- HgBiSb [I4mm]: r2SCAN+rVV10 magnitude of the Sb quadrupole coupling constant 106 MHz, highest-frequency Sb NQR line 31.9 MHz
- Ca2TaMoO6 [P2_1/c]: r2SCAN+U magnitude of the Mo quadrupole coupling constant 0.634 MHz, highest-frequency Mo NQR line 0.176 MHz, EFG V_zz (Ta) -4.66 ×10²¹ V/m², (V_xx − V_yy)/V_zz at the Ta site 0.87, magnitude of the Ta quadrupole coupling constant 358 MHz, highest-frequency Ta NQR line 70.3 MHz
- ScMg3Zr3 [P6_3/m]: r²SCAN magnitude of the Mg quadrupole coupling constant 2.96 MHz, highest-frequency Mg NQR line 0.885 MHz, EFG V_zz (Zr) 4.67 ×10²¹ V/m², (V_xx − V_yy)/V_zz at the Zr site 1, magnitude of the Zr quadrupole coupling constant 19.9 MHz, highest-frequency Zr NQR line 5.25 MHz
- BaPtGeSi2 [I4mm]: r²SCAN magnitude of the Ge quadrupole coupling constant 21.7 MHz, highest-frequency Ge NQR line 3.62 MHz, EFG V_zz (Si) 4.78 ×10²¹ V/m², (V_xx − V_yy)/V_zz at the Si site 0.19
- Ti2Ni2Ag [P4/mbm]: r²SCAN magnitude of the Ni quadrupole coupling constant 16.3 MHz, highest-frequency Ni NQR line 8.19 MHz, EFG V_zz (Ag) 13.2 ×10²¹ V/m², (V_xx − V_yy)/V_zz at the Ag site 0.00
- Hf3Zr3CuSb2 [P-62m]: r²SCAN magnitude of the Zr quadrupole coupling constant 13.7 MHz, highest-frequency Zr NQR line 4.00 MHz, EFG V_zz (Cu) -0.96 ×10²¹ V/m², (V_xx − V_yy)/V_zz at the Cu site 0.00, magnitude of the Cu quadrupole coupling constant 5.13 MHz, highest-frequency Cu NQR line 2.56 MHz
- NaEu(C2O4)(SO3)·3H2O [P-1]: r2SCAN+rVV10 magnitude of the S quadrupole coupling constant 34.3 MHz, highest-frequency S NQR line 17.1 MHz
- MgZn(SO4)2 [P2_1/c]: r²SCAN magnitude of the Zn quadrupole coupling constant 25.2 MHz, highest-frequency Zn NQR line 6.80 MHz, EFG V_zz (S) -0.97 ×10²¹ V/m², (V_xx − V_yy)/V_zz at the S site 0.94, magnitude of the S quadrupole coupling constant 1.62 MHz, highest-frequency S NQR line 0.921 MHz
- HfZrTiAg [P4mm]: r²SCAN magnitude of the Zr quadrupole coupling constant 8.82 MHz, highest-frequency Zr NQR line 2.65 MHz, EFG V_zz (Ti) 0.19 ×10²¹ V/m², (V_xx − V_yy)/V_zz at the Ti site 0.00, magnitude of the Ti quadrupole coupling constant 1.14 MHz, highest-frequency Ti NQR line 0.244 MHz
- Mg8NiZn2 [C2/m]: r²SCAN magnitude of the Zn quadrupole coupling constant 5.16 MHz, highest-frequency Zn NQR line 1.37 MHz
- MgSn3Br2Cl6 [C2/m]: r2SCAN+rVV10 magnitude of the Br quadrupole coupling constant 130 MHz, highest-frequency Br NQR line 70.3 MHz
- NaTaSiO5 [C2/c]: r²SCAN magnitude of the Ta quadrupole coupling constant 1665 MHz, highest-frequency Ta NQR line 338 MHz, EFG V_zz (Si) -0.78 ×10²¹ V/m², (V_xx − V_yy)/V_zz at the Si site 0.17
- Ba2ZnGa2 [Immm]: r²SCAN magnitude of the Zn quadrupole coupling constant 22.0 MHz, highest-frequency Zn NQR line 5.82 MHz, EFG V_zz (Ga) 4.74 ×10²¹ V/m², (V_xx − V_yy)/V_zz at the Ga site 0.25, magnitude of the Ga quadrupole coupling constant 19.6 MHz, highest-frequency Ga NQR line 9.89 MHz
- K2ReOBr5 [I4mm]: r2SCAN+rVV10 magnitude of the Re quadrupole coupling constant 791 MHz, highest-frequency Re NQR line 237 MHz, EFG V_zz (O) -6.97 ×10²¹ V/m², (V_xx − V_yy)/V_zz at the O site 0.00, magnitude of the O quadrupole coupling constant 4.32 MHz, highest-frequency O NQR line 1.29 MHz
- Ti5As2S [Pbam]: r²SCAN magnitude of the S quadrupole coupling constant 3.62 MHz, highest-frequency S NQR line 1.85 MHz
- RbBiHgF6 [P312]: r²SCAN magnitude of the Bi quadrupole coupling constant 111 MHz, highest-frequency Bi NQR line 18.5 MHz, EFG V_zz (F) 6.16 ×10²¹ V/m², (V_xx − V_yy)/V_zz at the F site 0.79
- Rb3La2InO6 [C2/m]: r²SCAN magnitude of the In quadrupole coupling constant 70.7 MHz, highest-frequency In NQR line 11.8 MHz
- ZrNiC [P-62m]: r²SCAN magnitude of the Ni quadrupole coupling constant 8.80 MHz, highest-frequency Ni NQR line 5.00 MHz
- Sr3ScHf2As6 [C2/m]: r2SCAN+rVV10 magnitude of the Hf quadrupole coupling constant 206 MHz, highest-frequency Hf NQR line 44.2 MHz
- Ba4AsN [P2/m]: r2SCAN+rVV10 magnitude of the N quadrupole coupling constant 0.400 MHz, highest-frequency N NQR line 0.365 MHz
- ZrPdAuAl [P6_3mc]: r²SCAN magnitude of the Pd quadrupole coupling constant 8.57 MHz, highest-frequency Pd NQR line 2.57 MHz, EFG V_zz (Al) 4.05 ×10²¹ V/m², (V_xx − V_yy)/V_zz at the Al site 0.00, magnitude of the Al quadrupole coupling constant 14.3 MHz, highest-frequency Al NQR line 4.30 MHz
- CsSrMn2Cl8 [P-3]: r2SCAN+U+rVV10 magnitude of the Sr quadrupole coupling constant 17.6 MHz, highest-frequency Sr NQR line 2.93 MHz, EFG V_zz (Mn) 4.25 ×10²¹ V/m², (V_xx − V_yy)/V_zz at the Mn site 0.00, magnitude of the Mn quadrupole coupling constant 33.9 MHz, highest-frequency Mn NQR line 10.2 MHz
- PdInBi3 [C2/m]: r2SCAN+rVV10 magnitude of the In quadrupole coupling constant 292 MHz, highest-frequency In NQR line 48.0 MHz
- Ca2CoIrO6 [P2_1/c]: r2SCAN+U magnitude of the Co quadrupole coupling constant 93.5 MHz, highest-frequency Co NQR line 19.6 MHz